Calculated properties

formula & symmetry & method & result \\
\hline
BaSi$_6$ON$_8$ & No. 44 & r2SCAN & S$_{vib}$(50 K) 14 J/(mol K); S$_{vib}$(100 K) 45 J/(mol K); S$_{vib}$(200 K) 123 J/(mol K); S$_{vib}$(298 K) 200 J/(mol K); S$_{vib}$(600 K) 398 J/(mol K); S$_{vib}$(1000 K) 581 J/(mol K) \\
Ti2RhGa & Cmmm & r2SCAN & E above hull 69 meV atom⁻¹; cohesive energy (E$_{coh}$) 5.04 eV/atom; DOS(E$_F$) 0.63 per eV per atom; γ$_{band}$ 5.96 mJ/(mol K²); calculated density 7.37 g/cm³ \\
LaFeSi$_2$ & No. 63 & PBEsol+DMFT & linear specific heat coefficient γ 6.660 mJ/(mol K²) \\
Ba$_2$ScSbO$_6$ & No. 225 & PBEsol, harmonic, at constant volume & harmonic C$_v$(298 K) from PBEsol 204 J/(mol K) \\
ThIrSi3 & I4mm & r2SCAN & E above hull 0.0 meV atom⁻¹; cohesive energy (E$_{coh}$) 6.27 eV/atom; DOS(E$_F$) 0.35 per eV per atom; γ$_{band}$ 4.20 mJ/(mol K²); calculated density 9.54 g/cm³; ΔH$_f$ (incl. SOC) -0.853 eV/atom \\
SrCa$_2$Au$_2$ & No. 36 & r2SCAN & E above hull 58 meV atom⁻¹; cohesive energy (E$_{coh}$) 3.24 eV/atom; DOS(E$_F$) 0.53 per eV per atom; γ$_{band}$ 6.25 mJ/(mol K²); calculated density 6.13 g/cm³; ΔH$_f$ (incl. SOC) -0.686 eV/atom \\
Y$_4$GaI$_5$ & No. 12 & r2SCAN+rVV10 & E above hull 4 meV atom⁻¹; cohesive energy (E$_{coh}$) 4.08 eV/atom; DOS(E$_F$) 0.45 per eV per atom; γ$_{band}$ 10.7 mJ/(mol K²); calculated density 5.25 g/cm³; ΔH$_f$ (incl. SOC) -1.297 eV/atom \\
AuCd-type NbPt & - & PBEsol+DMFT & linear specific heat coefficient γ 4.228 mJ/(mol K²) \\